First-principles data

Calculations on LaO2 in C2/m with GGA-PBEsol yield a cell volume of 181.1 Å³ and a number of formula units Z of 4. Calculations on ScB3S6 in P-6 with r2SCAN+rVV10 yield a cell volume (Z = 1) of 211.8 Å³. Calculations on KLuS2 (potassium lutetium sulfide) in R-3m with WC yield a cell volume (hexagonal axes, Z = 3) of 287.7 Å³. Calculations on 2H-silicon carbide with GGA-PBEsol yield a cell volume of 41.36 Å³ and a number of formula units Z of 2. With CHGNet 0.3.0 (machine-learned potential), we obtain for La2FeAlO6 in P4/mmm a cell volume of 116.6 Å³ and a number of atoms in the cell of 10. With r2SCAN+rVV10, we obtain for Al2PSb in R3m a cell volume (hexagonal axes) of 295.0 Å³, a number of formula units Z of 3 and a volume per atom of 24.59 Å³. With PET-OMat-S (machine-learned potential), we obtain for CsHTe in P21/m a cell volume of 252.1 Å³ and a number of formula units Z of 2. Calculations on DyRu2B in P6222 with r²SCAN yield a cell volume (12 atoms) of 183.5 Å³. Calculations on BaSrHfTiO6 in Pmm2 with PET-MAD-S 1.6 (machine-learned potential) yield a cell volume of 134.1 Å³ and a number of atoms in the cell of 10. Calculations on In6TeSe2S3 in Cm with r2SCAN+D4 yield a cell volume of 705.0 Å³, a number of atoms in the cell of 24 and a volume per atom of 29.37 Å³. With r²SCAN, we obtain for Mg4Pd5Ga in P4/mmm a cell volume of 154.6 Å³ and a number of formula units Z of 1. With r²SCAN, we obtain for BaCuF4 in R-3 a cell volume (hexagonal axes, 54 atoms) of 861.8 Å³. With MACE-MPA-0 (machine-learned potential), we obtain for CsCl-type YRh a cell volume (2 atoms) of 40.70 Å³. Calculations on Ta2VMo in Fm-3m with BLYP yield a cell volume of 272.0 Å³, a number of formula units Z of 4 and a volume per atom of 17.00 Å³. With r2SCAN+rVV10, we obtain for PbAtF in P4/nmm a cell volume (Z = 2) of 166.9 Å³. Calculations on C5FeO5 in C2/c with PET-OMat-S+D3(BJ) (machine-learned potential) yield a cell volume (44 atoms) of 694.5 Å³.